InK₆S₄ (P6₃mc, no. 186) / r2SCAN+rVV10 / daylight through a 10 nm film 94 % / width of hyperbolic range 0.14 eV / mean interband ε2 from 800 to 2500 nm 4.4
As₂SnZn (P4̄m2, no. 115), holes in the valence band / r2SCAN + spin-orbit coupling (remark: The undoped crystal's own electrons and holes change the coefficient by 10 μV/K or more up to 10¹⁸ per cm³ at 300 K, up to 10¹⁹ at 600 K and up to 10²⁰ at 900 K, and the second set's often at heavier doping and lower temperature too. Those values, of which some even have their sign reversed, hang on the gap, and on giving electrons and holes the same relaxation time. r2SCAN usually makes a gap too narrow. HSE06 gives these bands a gap of 0.42 eV) / Seebeck coefficient at 600 K (doping 1e+18 per cm³) -87 μV/K / Seebeck coefficient at 600 K (doping 1e+19 per cm³) 235 μV/K / Seebeck coefficient at 600 K (doping 1e+20 per cm³) 178 μV/K / Seebeck coefficient at 600 K (doping 1e+21 per cm³) 73 μV/K
Cs2SiS3 (C2/m), electrons / HSE06 + spin-orbit coupling / Seebeck coefficient at 300 K (doping 1e+18 per cm³) -561 μV/K / Seebeck coefficient at 300 K (doping 1e+19 per cm³) -363 μV/K / Seebeck coefficient at 300 K (doping 1e+20 per cm³) -173 μV/K / Seebeck coefficient at 300 K (doping 1e+21 per cm³) -37 μV/K
Au2InSn (Pmmn) / DFT-r2SCAN / mean Bader basin volume (Au) 24.0 Å³ / mean Bader basin volume (In) 20.1 Å³ / mean Bader basin volume (Sn) 21.9 Å³
MnSiF6 (R-3), (10-14) surface, ending in F over F and MnSiF2 / r2SCAN+U / filled surface states above valence top 0.20 eV / empty surface states below conduction bottom 0.84 eV / tensile surface stress averaged over directions 0.5 N/m
HgO₄Re (P2₁/c, no. 14) / r2SCAN+rVV10 / field gradient Vzz (Re) 5.39 ×10²¹ V/m² / quadrupole coupling size (Re) 253 MHz / highest NQR line (Re) 70.2 MHz
In₃N₅Sc₂ (R3m, no. 160), (112̄0)-oriented surface, t_film = 7.0 Å / HISS / calculated band gap 2.4 eV
Sr2AgAuO4 (C2/m) / DFT-r2SCAN / lowest optical phonon at the zone centre (negative if imaginary) 66.20 cm⁻¹ / mean electronic relative permittivity 5.697 / long-wavelength refractive index (mean over directions) 2.387
Mg4Ag3Sn (R-3m) / DFT-r2SCAN / states at the Fermi level per eV per atom of its element (Ag 4d) 0.027 / states at the Fermi level per eV per atom of its element (Sn 5s) 0.064 / states at the Fermi level per eV per atom of its element (Sn 5p) 0.34
LaY3O6 (C2), N on O's site, site 4c at 0.16 0.41 0.02 / r2SCAN with HSE06 band edges (remark: further charges may be stable) / unpaired electrons (charge +2) 1 / unpaired electrons (charge 0) 1 / unpaired electrons (charge -1) 0.00
Al₂Mn (P4/mmm, no. 123) / optPBE-vdW / longitudinal speed of sound in a polycrystal 7.183 km/s / transverse speed of sound in a polycrystal 4.357 km/s / elastic Debye temperature 567.4 K
C₂F₂O₅ (P4₁2₁2, no. 92) / DFT-HSE06 / calculated band gap 7.2 eV
F₃HgK (Pm3̄m, no. 221), electron carriers / HSE06 + spin-orbit coupling / highest power factor over relaxation time (300 K) 2.6 ×10¹⁰ W/(m K² s) / highest power factor over relaxation time (600 K) 7.3 ×10¹⁰ W/(m K² s) / highest power factor over relaxation time (900 K) 13 ×10¹⁰ W/(m K² s)
Br₆Fr₂Np (Fm3̄m, no. 225) / r2SCAN+rVV10 shifted to the HSE06 gap / onset of direct absorption at 10 per μm 4.96 eV / direct absorption at 589 nm 0.00 per μm / efficiency of an ideal solar cell 0.5 μm thick by direct absorption 0.4 %
AgMg2InS4 (I-42m) / r2SCAN shifted to the HSE06 gap / refractive index at 589 nm (across c) 2.30 / refractive index at 589 nm (along c) 2.27
MgMo₃S₄ (P1̄, no. 2) / DFT-r2SCAN / bulk modulus 93 GPa
Br₆CaK₂Sn (R3, no. 146) / r2SCAN+rVV10 shifted to the HSE06 gap / refractive index at 589 nm (across c) 1.94 / refractive index at 589 nm (along c) 1.93
Ag₂GeTe₄Zn (I4̄, no. 82) / DFT-HSE06 / calculated band gap 0.9 eV
Na₂S₄O₆·2H₂O (C2, no. 5) / DFT-HSE06 / calculated least direct gap 4.82 eV
CuHfZr₂ (P4/mmm, no. 123) / optB88-vdW (remark: doubtful: it includes the strain energy of another functional's geometry) / energy of formation -0.1 eV/atom
Ag₁₀S₁₁Si₃ (P1̄, no. 2), Al_Si, 2i site at (0.19, 0.18, 0.06) / r2SCAN with HSE06 band edges / transition level above valence band (0/-1) 0.16 eV / transition level below conduction band (0/-1) 1.85 eV
AlBO₄Zn (I4̄, no. 82) / DFT-PBEsol / lowest optical phonon at the zone centre (negative if imaginary) 180.3 cm⁻¹ / mean electronic relative permittivity 3.184 / long-wavelength refractive index (mean over directions) 1.784 / birefringence (extraordinary less ordinary index) -0.005
Ca2Rh4Sn3 (Cmce) / DFT-r2SCAN / nearest neighbours (Rh–Sn) 2.62 Å / nearest neighbours (Ca–Rh) 2.91 Å
CoO₂Pd delafossite, 600 K / r2SCAN+U / frequency below which heat is carried (50%) 128 cm-1 / frequency below which heat is carried (90%) 305 cm-1